First-principles data

Within DFT (r2SCAN), Cr2YSi2C [P4/mmm, #123] is found to have a unit cell volume (Z = 1) of 83.34 Å³.
Na2Li2HfS2O2 [C2/m] was studied in DFT (PBEsol), where its unit cell volume equals 262.7 Å³, its number of formula units Z equals 2 and its volume per atom equals 14.59 Å³.
Within DFT (r2SCAN), Pt4Pd2Mg2P [I4/mmm, #139] is found to have a unit cell volume (18 atoms) of 289.6 Å³ and a volume per atom of 16.09 Å³.
Mn3Si2O(PO4)6 [P-31c] was studied in r2SCAN+U, where its unit cell volume (Z = 2) equals 913.0 Å³ and its volume per atom equals 12.68 Å³.
Within DFT (r2SCAN), Os5Mo2Th3 [P-6m2, #187] is found to have a unit cell volume of 576.0 Å³, a number of formula units Z of 3 and a volume per atom of 19.20 Å³.
BaLi2Si2 [I4/mmm, #139] was studied in DFT (r2SCAN), where its unit cell volume (Z = 2) equals 223.4 Å³.
CuGaSeTe [I212121] was studied in DFT-LDA, where its unit cell volume (16 atoms) equals 372.8 Å³.
Within TM, CoFePt2 [I-4m2] (remark: not the ground state) is found to have a unit cell volume (8 atoms) of 106.5 Å³ and a volume per atom of 13.31 Å³.
Within DFT (r2SCAN), AlIn2P3 [I4/mmm, #139] is found to have a unit cell volume (12 atoms) of 231.5 Å³.
Within DFT (PBE), VAlC2 [R3m, #160] is found to have a unit cell volume (hexagonal axes, Z = 3) of 143.2 Å³.
Ag2MgF8 [I422, #97] was studied in DFT (PBEsol), where its unit cell volume equals 283.3 Å³, its number of formula units Z equals 2 and its volume per atom equals 12.88 Å³.
Within DFT (r2SCAN), GaCoCr2 [P2/m, #10] is found to have a unit cell volume of 1010 Å³, a number of formula units Z of 20 and a volume per atom of 12.63 Å³.
Within revPBE, tin selenide [P6_3/mmc, #194] is found to have a unit cell volume of 115.9 Å³ and a number of atoms in the cell of 4.
Cs2CdI4 [I-42m] was studied in r2SCAN+rVV10, where its unit cell volume equals 653.0 Å³ and its number of formula units Z equals 2.
Within vdW-DF3-opt2, Nb4C2NCl2 [P-3m1] is found to have a unit cell volume of 124.0 Å³ and a number of formula units Z of 1.
Within SevenNet-l3i5 (machine-learned potential), PtCa2N2 [I4/mmm, #139] is found to have a unit cell volume (Z = 2) of 165.8 Å³.
Pd3V [Pm-3m, #221] was studied in AM05, where its unit cell volume (Z = 1) equals 56.28 Å³.
Within DFT (PBEsol), layered lithium cobalt oxide [R-3m, #166] is found to have a unit cell volume (hexagonal axes, 12 atoms) of 94.70 Å³.
Within DFT (PBE), TaSbSe5 [I4mm, #107] is found to have a unit cell volume (14 atoms) of 657.4 Å³ and a volume per atom of 46.96 Å³.
VTiO4 [I-4m2, #119] was studied in PET-OMat-S (machine-learned potential), where its unit cell volume (Z = 2) equals 139.3 Å³.
Al4PN3 [P-43m] was studied in DFT (PBEsol), where its unit cell volume (Z = 1) equals 100.9 Å³.
ordered YCd0.5Mg0.5AsO [P-4m2, #115] was studied in hybrid DFT (HSE06), where its unit cell volume (8 atoms) equals 149.0 Å³.
Within SevenNet-l3i5 (machine-learned potential), SrSnS3 [C2/m] is found to have a unit cell volume (Z = 4) of 503.4 Å³.
Within hybrid DFT (HSE06), cesium fluorosulfite [Pnma, #62] is found to have a unit cell volume of 468.4 Å³ and a number of atoms in the cell of 20.